[r2SCAN with HSE06 band edges] Ca₄AsPO [No. 107], As vacancy (V_As), under the most favorable growth conditions for the defect (remark: further charges may be stable): energy of defect formation with the Fermi level at the gap centre = 0.13 eV
[r2SCAN with HSE06 band edges] Bi₂SrO₆ [No. 162], substitutional F impurity at the O site (F_O), chemical potentials set by the host's decomposition products (remark: further charges may be stable): energy of defect formation with the Fermi level at the gap centre = 0.20 eV
[r2SCAN+rVV10 with HSE06 band edges] CdMg₂Se₃ [No. 9], substitutional Co impurity at the Mg site (Co_Mg), under growth conditions most conducive to the defect, on the 4a site at (0, 0.08, 0): energy of defect formation with the Fermi level at the gap centre = 0.23 eV
[r2SCAN+rVV10 with HSE06 band edges] palladium selenite [No. 12], interstitial Li (Liᵢ), chemical potentials set by the host's decomposition products (remark: further charges may be stable): energy of defect formation with the Fermi level at the gap centre = 1.26 eV
[r2SCAN with HSE06 band edges] Ga₃Sr₃SbSi₂O₁₄ [No. 150], interstitial H (Hᵢ), under the most favorable growth conditions for the defect: energy of defect formation with the Fermi level at the gap centre = 0.44 eV
[r2SCAN with HSE06 band edges] cadmium germanium nitride [No. 33], substitutional In impurity at the Cd site (In_Cd), chemical potentials set by the host's decomposition products: energy of defect formation with the Fermi level at the gap centre = -1.16 eV
[r2SCAN+rVV10 with HSE06 band edges] GaInS₃ [No. 36], substitutional Mg impurity at the In site (Mg_In), under the most favorable growth conditions for the defect (remark: further charges may be stable): energy of defect formation with the Fermi level at the gap centre = 0.37 eV
[r2SCAN with HSE06 band edges] InCuSrS₃ [No. 11], substitutional Mg impurity at the In site (Mg_In), under the most favorable growth conditions for the defect (remark: further charges may be stable): energy of defect formation with the Fermi level at the gap centre = -0.33 eV
[r2SCAN with HSE06 band edges] Mg6SeS5 [C2/m], Al on Mg's site, site 8j at 0.24 0.33 0.75, in the growth that favours it most: energy of defect formation with the Fermi level at the gap centre = 0.02 eV